First-principles data

DFT (r2SCAN) predicts that the 119Sn Mössbauer effect in Ag3SnSb [P2_1/m] has a Sn IS vs. CaSnO3 or SnO2 of 2.43 mm/s, a quadrupole splitting ΔE_Q of Sn of -0.55 mm/s, an EFG tensor eigenvalue V_zz for Sn of 6.38 ×10²¹ V/m² and an asymmetry parameter η of the Sn EFG tensor of 0.55.